Simulation summary

Y4IrAl3 (Pmm2) by r2SCAN -> net spin moment (with spin-orbit coupling) 0.38 μB per formula unit
SrCu2O3 (Cmmm), O migration by the vacancy mechanism, charge: -2, path: the easiest that leads in all three directions by r²SCAN on a learned potential's paths -> migration barrier in all three directions 1.90 eV
RuSrGe (P4/nmm, No. 129) by r²SCAN+rVV10 -> layer thickness between outermost nuclei 4.63 Å, layer strain when freed -1.4 %, layer spacing in the crystal 7.14 Å, shortest contact between layers 3.72 Å
Li(110)/V₂AlC(0001) by r²SCAN+rVV10 -> work of separation 2.12 J/m², shortest distance across 2.66 Å, contact potential -1.67 eV
C₁₄H₁₁CdClN₄S (P1̄, No. 2) by r²SCAN+rVV10 -> energy above hull 223 meV/atom, cohesive energy 5.02 eV/atom, density 1.93 g/cm³
C₁₃H₁₁BrF₃NO₄ (P1̄, No. 2) by r²SCAN+rVV10 -> hole mass (at 8° from b) 2.5 m_e, hole mass (at 13° from a) 12 m_e
Ta (tantalum metal) (Im3̄m, No. 229), (110) surface by r²SCAN+rVV10 -> surface energy 2.87 J/m²; vs experiment: Ta (bcc, Im-3m): mean surface energy 2.8 J/m²
Sb2O2Se (Immm) by PBEsol -> density of states within about 0.2 eV of the Fermi level 0.079 states/eV per atom
Mo₂MgO₅ (Cmcm, No. 63) by r²SCAN+U -> formation energy -2.21 eV per atom
ReMo₅AsTe₇ (P1, No. 1) by r2SCAN -> density 7.48 g/cm³, energy above competing phases 60 meV/atom, cohesive energy 4.12 eV/atom, states at Fermi level 0.22 per eV per atom
SnZr₂Hf (P4/mmm, No. 123) by r2SCAN -> volume 22.0 Å³ per atom
PdPt₂Fe₃Mn₂ (Pmm2, No. 25) by HISS (remark: not the ground state) -> calculated band gap 0.00 eV